Calculated properties

- ScRh2Ag [P4/mmm]: PBEsol volume of the unit cell (4 atoms) 61.17 Å³
- CaScSb [I4/mmm]: MS-PBEl volume of the unit cell (12 atoms) 339.2 Å³
- HfZr$_2$SiO$_8$ [P$\bar{4}$m2]: MACE-MPA-0 (machine-learned potential) volume of the unit cell 133.6 Å³, number of formula units Z 1
- AlTaO4 [I41md]: HSE06 volume of the unit cell 247.0 Å³, number of formula units Z 4, volume per atom 10.29 Å³
- titanium digermanide [I4/mmm]: PBE volume of the unit cell (6 atoms) 98.43 Å³, volume per atom 16.40 Å³
- Heusler TaCo$_2$Al: TM volume of the unit cell 205.8 Å³, number of atoms in the cell 16
- C$_{22}$I$_{14}$ [C2/m]: HSE06+D3 volume of the unit cell 1878 Å³, number of atoms in the cell 72
- bismuth monotelluride [P$\bar{3}$m1]: r²SCAN+rVV10 volume of the unit cell 419.2 Å³, number of formula units Z 6, volume per atom 34.93 Å³
- Hf$_2$ZrC$_3$ [P$\bar{3}$m1]: PET-OMAD-S (machine-learned potential) volume of the unit cell 74.43 Å³, number of atoms in the cell 6, volume per atom 12.41 Å³
- wurtzite zinc oxide: PET-OMat-S+D3(BJ) (machine-learned potential) volume of the unit cell (Z = 2) 48.53 Å³
- W$_3$MoS$_2$Se$_6$ [P3m1]: r²SCAN+D3(BJ) volume of the unit cell 238.0 Å³, number of formula units Z 1
- dhcp palladium [P6$_3$/mmc]: BEEF-vdW volume of the unit cell 63.16 Å³, number of atoms in the cell 4
- LaCu$_3$ [R$\bar{3}$m]: HSE06 volume of the unit cell (hexagonal axes, 12 atoms) 230.9 Å³
- ZnInGaSe$_3$Te [P1]: r2SCAN volume of the unit cell 194.4 Å³, number of atoms in the cell 7
- BiSb$_3$S$_4$O$_4$ [Amm2]: r2SCAN volume of the unit cell 428.8 Å³, number of atoms in the cell 24, volume per atom 17.87 Å³
- omega-Ta [P6/mmm]: PBE volume of the unit cell 56.02 Å³, number of atoms in the cell 3
- BaSrIn$_4$P$_4$ [P2/m]: r2SCAN volume of the unit cell 273.2 Å³, number of formula units Z 1
- Ti$_9$N [P6$_3$/mcm]: r2SCAN volume of the unit cell (Z = 2) 319.0 Å³
- Sr$_3$Rh$_8$O$_{16}$ [Pmm2]: r2SCAN volume of the unit cell (27 atoms) 372.3 Å³
- Tl$_2$Pd$_5$Se$_6$ [R$\bar{3}$m]: PBEsol volume of the unit cell (hexagonal axes) 841.2 Å³, number of formula units Z 3
- lanthanum tantalate [P2/c]: PBEsol volume of the unit cell (12 atoms) 162.7 Å³, volume per atom 13.56 Å³
- ScZnAlO4 [Imma]: BEEF-vdW volume of the unit cell 310.3 Å³, number of atoms in the cell 28
- CuCdHgAlS₄ [I-4]: PBEsol volume of the unit cell (16 atoms) 340.7 Å³
- SrCa2NSb [P4/mmm]: PET-OMAD-S (machine-learned potential) volume of the unit cell 119.0 Å³, number of atoms in the cell 5
- Y$_3$Pd$_5$ [Cmcm]: r2SCAN volume of the unit cell (32 atoms) 628.5 Å³
- SiAsH [R3m]: rev-vdW-DF2 volume of the unit cell (hexagonal axes, Z = 3) 175.8 Å³
- epsilon-iron monosilicide [P2$_1$3]: r2SCAN volume of the unit cell 85.35 Å³, number of formula units Z 4, volume per atom 10.67 Å³
- Al$_4$PAsSb$_2$ [R3m]: HSE06 volume of the unit cell (hexagonal axes) 608.8 Å³, number of formula units Z 3, volume per atom 25.37 Å³
- Ti2TaSb [P4/mmm]: PBEsol volume of the unit cell (Z = 1) 70.10 Å³
- Ta$_3$NbW$_2$ [P4/mmm]: LDA volume of the unit cell 99.51 Å³, number of formula units Z 1, volume per atom 16.58 Å³
- PdPtSi [P$\bar{6}$2m]: PBEsol volume of the unit cell (9 atoms) 127.7 Å³
- ScSe$_2$ [P$\bar{1}$]: HSE06+D3 volume of the unit cell (Z = 2) 152.8 Å³, volume per atom 25.46 Å³